DFT results

Within r2SCAN, Ti3PtGa2 (P4/mmm) is found to have a worst-axis resistivity scaling figure of merit ρ_0 × λ of 32.0 ×10⁻¹⁶ Ω m².
Within r2SCAN, Rh3P2 (P-4m2) is found to have a worst-axis resistivity scaling figure of merit ρ_0 × λ of 16.5 ×10⁻¹⁶ Ω m².
MgAg2Au (P4/mmm) was studied in r2SCAN, where its worst-axis resistivity scaling figure of merit ρ_0 × λ equals 9.99 ×10⁻¹⁶ Ω m².
LaMgAl (P-62m) was studied in r2SCAN, where its worst-axis resistivity scaling figure of merit ρ_0 × λ equals 104 ×10⁻¹⁶ Ω m².
Within r2SCAN, Ca6As3O2 (I4/mmm) is found to have a worst-axis resistivity scaling figure of merit ρ_0 × λ of 60.5 ×10⁻¹⁶ Ω m².
La2Mg4NiRu (Amm2) was studied in r2SCAN, where its worst-axis resistivity scaling figure of merit ρ_0 × λ equals 30.5 ×10⁻¹⁶ Ω m².
Ni6GaSn (P-6m2) was studied in r2SCAN, where its worst-axis resistivity scaling figure of merit ρ_0 × λ equals 26.6 ×10⁻¹⁶ Ω m².
Ba2MgPt4Sn3 (P-4m2) was studied in r2SCAN, where its worst-axis resistivity scaling figure of merit ρ_0 × λ equals 26.0 ×10⁻¹⁶ Ω m².
Tb2RuGe2 (C2/m) was studied in r2SCAN, where its worst-axis resistivity scaling figure of merit ρ_0 × λ equals 44.5 ×10⁻¹⁶ Ω m².
Within r2SCAN, Ca2Pd3Si5 (Ibam) is found to have a worst-axis resistivity scaling figure of merit ρ_0 × λ of 28.4 ×10⁻¹⁶ Ω m².
Within r2SCAN, SrAg4Al6 (P-6m2) is found to have a worst-axis resistivity scaling figure of merit ρ_0 × λ of 29.6 ×10⁻¹⁶ Ω m².
Mg2Ni (I4/mcm) was studied in r2SCAN, where its worst-axis resistivity scaling figure of merit ρ_0 × λ equals 27.1 ×10⁻¹⁶ Ω m².
NiPdPtAu (P4mm) was studied in r2SCAN, where its worst-axis resistivity scaling figure of merit ρ_0 × λ equals 12.0 ×10⁻¹⁶ Ω m² and its spin polarization of the current equals 41 %.
Within r2SCAN, LaYPt2Si2 (P-3m1) is found to have a worst-axis resistivity scaling figure of merit ρ_0 × λ of 21.7 ×10⁻¹⁶ Ω m².
Within r2SCAN, MnCo6As4 (P-6m2) is found to have a worst-axis resistivity scaling figure of merit ρ_0 × λ of 24.5 ×10⁻¹⁶ Ω m² and a spin polarization of the current of 80 %.
Ba2Ag2In (C2/m) was studied in r2SCAN, where its worst-axis resistivity scaling figure of merit ρ_0 × λ equals 60.1 ×10⁻¹⁶ Ω m².
Zr4ON3 (Cmmm) was studied in r2SCAN, where its worst-axis resistivity scaling figure of merit ρ_0 × λ equals 14.5 ×10⁻¹⁶ Ω m².
Sc2Pt6B (R-3m) was studied in r2SCAN, where its worst-axis resistivity scaling figure of merit ρ_0 × λ equals 31.7 ×10⁻¹⁶ Ω m².
Within r2SCAN, HfZr2Pt (Imm2) is found to have a worst-axis resistivity scaling figure of merit ρ_0 × λ of 21.1 ×10⁻¹⁶ Ω m².
Within r2SCAN, ErPd2Si (Pnma) is found to have a worst-axis resistivity scaling figure of merit ρ_0 × λ of 47.1 ×10⁻¹⁶ Ω m².
AuNb4Te8 (R-3m) was studied in r²SCAN+rVV10, where its worst-axis resistivity scaling figure of merit ρ_0 × λ equals 73.4 ×10⁻¹⁶ Ω m² and its spin polarization of the current equals -27 %.
Within r2SCAN, Sc4Cu3Ga (R-3m) is found to have a worst-axis resistivity scaling figure of merit ρ_0 × λ of 11.4 ×10⁻¹⁶ Ω m².
Within r2SCAN, Ca2CoCuN (P4/mmm) is found to have a worst-axis resistivity scaling figure of merit ρ_0 × λ of 20.5 ×10⁻¹⁶ Ω m².
Within r2SCAN, Hf3ZrNb8 (R3m) is found to have a worst-axis resistivity scaling figure of merit ρ_0 × λ of 9.40 ×10⁻¹⁶ Ω m² and a spin polarization of the current of -8 %.